Computed values

compound; symmetry; measured; theory; result
FeTi; R-3m; FeTi (Pm-3m): heat capacity = 46.75 J/(mol K) (298 K), standard entropy = 52.72 J/(mol K) (298 K); r²SCAN; "orientation-averaged linear thermal expansion coefficient αL(300 K) 6.513 ppm/°C; overall Grueneisen parameter (T = 300 K) 1.379; heat capacity at 300 K under constant pressure 44.86 J/(mol K); entropy at 298.15 K 46.18 J/(mol K)"
La2Co5IrRh4; C2/m; -; PBEsol+DMFT; linear specific heat coefficient γ 126.0 mJ/(mol K²)
Ca3Mg3Zn2; P-62m; -; r²SCAN; "convex hull distance ΔE_hull 76 meV per atom; cohesive energy 1.91 eV per atom; DOS at the Fermi level 0.70 per eV per atom; unrenormalised electronic heat capacity coefficient 13.20 mJ/(mol K²); crystallographic density Dx 2.50 g/cm³"
Pr3Si2O7Cl3; P21; -; r²SCAN; "constant-volume heat capacity at 50 K 61 J/(mol K); constant-volume heat capacity at 100 K 147 J/(mol K); constant-volume heat capacity at 200 K 238 J/(mol K); constant-volume heat capacity at 298 K 285 J/(mol K); constant-volume heat capacity at 600 K 342 J/(mol K); constant-volume heat capacity at 1000 K 362 J/(mol K)"